According to DFT-HSE06, Zr4Zn3In (P4/mmm) has a density of states within about 0.2 eV of the Fermi level of 0.611 states/eV per atom.

According to DFT-HSE06, In7Sb2 (P-31m) (remark: doubtful) has a density of states within about 0.2 eV of the Fermi level of 0.418 states/eV per atom.

According to rSCAN, ZrVC2 (P63/mmc) has a density of states within about 0.2 eV of the Fermi level of 0.455 states/eV per atom.

According to optB86b-vdW, VAu2 (P6/mmm) (remark: not the ground state; doubtful) has a density of states within about 0.2 eV of the Fermi level of 0.706 states/eV per atom and a mean Fermi velocity of 3.001 10⁵ m/s.

According to DFT-r2SCAN, Ti2WTa2C5 (P3m1) (in the unit cell of Ta2WMo2C5) has a density of states within about 0.2 eV of the Fermi level of 0.507 states/eV per atom.

At the DFT-PBEsol level, L12 Ru3Nb (+2% uniaxial strain parallel to [001]) shows a density of states within about 0.2 eV of the Fermi level of 1.090 states/eV per atom, a mean Fermi velocity of 4.866 10⁵ m/s, an energy relative to the unstrained cell of 4.176 meV/atom and a uniaxial stress, positive in tension of 5.074 GPa.

At the rMS-RPBEl level, SnNi4Ag (F-43m) shows a density of states within about 0.2 eV of the Fermi level of 1.055 states/eV per atom.

According to DFT-PBEsol, Mn2Pd2Ni3 (C2/m) has a density of states within about 0.2 eV of the Fermi level of 0.956 states/eV per atom, a spin polarisation near the Fermi level of -27.80 % and a largest spin moment on one atom of 3.489 μB.

According to r²SCAN+rVV10, the (10-10) surface of YCuPb (P63mc) (15.8 Å film) has a density of states within about 0.2 eV of the Fermi level of 0.361 states/eV per atom.

At the DFT-HSE06 level, the (001) surface of AlCu3Ag2 (P2/m) (13.1 Å thick) shows a density of states within about 0.2 eV of the Fermi level of 0.234 states/eV per atom.

According to DFT-PBEsol, ScTiAu4Al2 (P4/mmm) has a density of states within about 0.2 eV of the Fermi level of 0.344 states/eV per atom.

According to DFT-r2SCAN, the (010) surface of Ta2Mo2C3 (C2/m) (7.7 Å film) has a density of states within about 0.2 eV of the Fermi level of 0.494 states/eV per atom.

At the DFT-r2SCAN level, VNb2Si2 (P4/mbm) shows a density of states within about 0.2 eV of the Fermi level of 0.673 states/eV per atom.

At the DFT-HSE06 level, the (100) surface of WFr2OCl5 (I4mm) (10.7 Å thick) shows a density of states within about 0.2 eV of the Fermi level of 0.516 states/eV per atom.

According to BLYP, Ir5Ni (Amm2) (at 4 GPa) has a density of states within about 0.2 eV of the Fermi level of 1.337 states/eV per atom.

According to AM05, Ni4PdCr (F-43m) (in the unit cell of WPdNi4) has a density of states within about 0.2 eV of the Fermi level of 2.002 states/eV per atom, a spin polarisation near the Fermi level of 52.99 % and a largest spin moment on one atom of 2.414 μB.

At the r²SCAN+SOC level, Sn4MgN5 (Immm) shows a density of states within about 0.2 eV of the Fermi level of 0.152 states/eV per atom.

At the DFT (LDA) level, SnAg4Sc5 (P4/mmm) shows a density of states within about 0.2 eV of the Fermi level of 0.953 states/eV per atom.

At the optB88-vdW level, ScTaP2 (R-3m) shows a density of states within about 0.2 eV of the Fermi level of 0.383 states/eV per atom and a mean Fermi velocity of 5.139 10⁵ m/s.

According to DFT-HSE06, NiIrSr (Imma) (+0.8% uniaxial strain parallel to [100]) has a density of states within about 0.2 eV of the Fermi level of 0.467 states/eV per atom, an energy relative to the unstrained cell of 0.512 meV/atom and a uniaxial stress, positive in tension of 1.167 GPa.

At the OFR2 level, AlRu2Sc2 (Immm) (-0.8% biaxial strain parallel to (001)) shows a density of states within about 0.2 eV of the Fermi level of 0.706 states/eV per atom.

According to TM, Zn3Ru (Pmmm) (remark: doubtful: the cell isn't fully relaxed) has a density of states within about 0.2 eV of the Fermi level of 0.695 states/eV per atom and a mean Fermi velocity of 4.063 10⁵ m/s.

At the DFT (LDA) level, Ru2Si (Fm-3m) (at 4 GPa) shows a density of states within about 0.2 eV of the Fermi level of 1.038 states/eV per atom and a mean Fermi velocity of 5.213 10⁵ m/s.

At the DFT (LDA) level, ZnGaYLa (F-43m) (in the unit cell of LaYGaAl) shows a density of states within about 0.2 eV of the Fermi level of 0.894 states/eV per atom and a mean Fermi velocity of 2.607 10⁵ m/s.